Computed values

Formula & Symmetry & Functional & Result \\
\hline
CrWFe2Ga4Ge4 & #121 & MACE-MPA-0 (machine-learned potential) & conventional cell volume 367.6 Å³; number of atoms in the cell 24 \\
AlMo3O6 & #150 & r2SCAN & unit cell volume (Z = 8) 798.4 Å³ \\
TlHf2N3 & #164 & r²SCAN+rVV10 & unit cell volume 85.26 Å³; number of formula units Z 1 \\
K2TlInSb2 & #8 & PET-MAD-S 1.6 (machine-learned potential) & unit cell volume 446.9 Å³; number of atoms in the cell 12 \\
KGaSe2 & C2/c & WC & volume of the conventional unit cell 469.8 Å³; number of formula units Z 4 \\
NiCoO2 & #227 & PBE+U & unit cell volume 627.2 Å³; number of formula units Z 16 \\
CuNbF8 & P2/c & r2SCAN & volume of the conventional unit cell (20 atoms) 266.0 Å³ \\
AuCu2AsSe3S & #8 & PBE & unit cell volume 362.4 Å³; number of formula units Z 2 \\
Ti2Ni2In & #127 & r2SCAN & cell volume V 147.3 Å³; number of atoms in the cell 10 \\
Cs2PbS3 & #63 & PBEsol & volume of the unit cell (Z = 4) 828.5 Å³; volume per atom 34.52 Å³ \\
HfMo6S14Cl12 & R-3m & r²SCAN+D4 & volume of the unit cell (hexagonal axes, Z = 3) 2446 Å³; volume per atom 24.71 Å³ \\
C12H9ClFNO3 & #2 & r²SCAN+rVV10 & unit cell volume (Z = 2) 515.2 Å³; volume per atom 9.540 Å³ \\